Simulation summary

## monoclinic In2Ba5O2 (010) surface [C2/m, No. 12]
r2SCAN results
ΔE_ads of undissociated N2 at the r²SCAN level: -0.67 eV